First-principles data

Task: estimate the r²SCAN result for marcasite ferrous disulfide [#58].
Answer: longest S bond length in the first coordination shell 2.248 Å

Q: What does r2SCAN+D3(BJ) give for orpiment (As2S3) [P21/c] (-1.2% uniaxial strain along [001])?
A: The longest S bond length in the first coordination shell is 2.291 Å and the avg. transverse strain ε$_{T}$ is 0.537 %.